Simulation summary

K2CuVS4 (Fddd, orthorhombic), 300 K / r²SCAN+rVV10 / median free path ℓ of the phonons that carry heat 8.6 nm / v_median of heat-carrying phonons 2.1 km s⁻¹ / median lifetime of heat-carrying phonons 4.4 ps